First-principles data

Compound & Space group & Case & Method & Remark & E − EFM (FM-initialized reference) [meV per Mn atom] \\
\hline
MnAg6Pt2 intermetallic & Immm & non-spin-polarized & vdW-DF2 & doubtful: it includes the strain energy of another functional's geometry & 2173 \\